{"formula": "Sr3MoN4", "sg": "Pbca", "xc": "r2SCAN", "elastic stiffness constant C11 [GPa]": 132, "elastic stiffness constant C12 [GPa]": 32.2, "elastic stiffness constant C13 [GPa]": 47.0, "elastic stiffness constant C22 [GPa]": 101, "elastic stiffness constant C23 [GPa]": 47.5, "elastic stiffness constant C33 [GPa]": 132}
{"formula": "D019 Ti3Ga", "sg": "P63/mmc", "xc": "r2SCAN", "elastic stiffness constant C11 [GPa]": 194, "elastic stiffness constant C12 [GPa]": 104, "elastic stiffness constant C13 [GPa]": 71.2, "elastic stiffness constant C33 [GPa]": 248, "elastic stiffness constant C44 [GPa]": 66.1}
{"formula": "Zr8Bi2S", "sg": "C2/m", "xc": "r2SCAN", "elastic stiffness constant C11 [GPa]": 172, "elastic stiffness constant C12 [GPa]": 66.7, "elastic stiffness constant C13 [GPa]": 68.7, "elastic stiffness constant C22 [GPa]": 160, "elastic stiffness constant C23 [GPa]": 97.6, "elastic stiffness constant C33 [GPa]": 149}
{"formula": "CuCaAsO4", "sg": "Imma, #74", "xc": "r2SCAN", "elastic stiffness constant C44 [GPa]": 34.0, "elastic stiffness constant C55 [GPa]": 38.7, "elastic stiffness constant C66 [GPa]": 31.4}